Calculated properties

PtTi3N2 (space group P63/mmc) by DFT (r2SCAN) → elastic constant (C11) 392 GPa, elastic constant (C12) 148 GPa, elastic constant (C13) 176 GPa, elastic constant (C33) 438 GPa, elastic constant (C44) 107 GPa
starovaite (KCu₅V₃O₁₃) by DFT (r2SCAN) → hole mass (at 18° from a) 17 m_e, hole mass (at 17° from the normal to the ac plane) 50 m_e